Q: What does PBEsol give for Sc₂TeSe (R3m)?
A: The cell volume (hexagonal axes) is 262.1 Å³ and the number of atoms in the cell is 12.

Task: estimate the r2SCAN+D3(BJ)-ATM result for MgCd2Zn3Te6 (Cm).
Answer: unit cell volume 747.3 Å³ and number of formula units Z 2

Q: What does SevenNet-0 (machine-learned potential) give for Sc₃AlN₄ (R3̄m)?
A: The unit cell volume (hexagonal axes) is 255.7 Å³ and the number of formula units Z is 3.

Q: What does r2SCAN give for LaFe₄B₄ (P4₂/n)?
A: The unit cell volume is 199.6 Å³, the number of formula units Z is 2 and the volume per atom is 11.09 Å³.

Task: estimate the PBE result for Mo2C (Pbcn).
Answer: volume of the unit cell (12 atoms) 149.8 Å³

Task: estimate the PBE+D3(BJ) result for Sn₂S₃Te (P3m1).
Answer: unit-cell volume 294.2 Å³ and number of formula units Z 2

Q: What does SevenNet-0 (machine-learned potential) give for Mn₃CoB₄ (Pm)?
A: The cell volume (Z = 1) is 64.96 Å³.

Q: What does r2SCAN give for LaPd₈ (I4/mmm)?
A: The volume of the unit cell is 297.2 Å³ and the number of atoms in the cell is 18.